ZnCuP<sub>2</sub>O<sub>7</sub> (space group P1) was studied in PBEsol+U (remark: another spin order may be lower), where its total magnetic moment equals 1.00 μB per formula unit.